We ran HSE06+D3 on an atomically thin sheet of rhombohedral CrS2 (chromium sulfide) in R3m (1 monolayer) and found that its cleavage energy Ecl is 0.33 J/m2.
When a sheet of Hf2SnS4Se2 in Cm (1 layer) is calculated with PET-MAD-S 1.6+D3(BJ) (machine-learned potential), the cleavage energy Ecl is 0.31 J/m2.